Simulation summary

When monoclinic Bi3InTe4 (Pm, monoclinic) is calculated with r2SCAN+rVV10, the mean net atomic charge of Bi from Bader analysis is 0.45 e, the mean net atomic charge of In from Bader analysis is 0.86 e and the mean net atomic charge of Te from Bader analysis is -0.55 e. We ran r2SCAN+U and HSE06 on TaMo2O8 (Cm) (remark: signs depend on the cell's orientation) and found that its piezoelectric strain constant d31 is 3.8 pC/N, its piezoelectric strain constant d32 is -4.3 pC/N, its piezoelectric strain constant d33 is -11.1 pC/N and its piezoelectric strain constant d35 is 0.5 pC/N.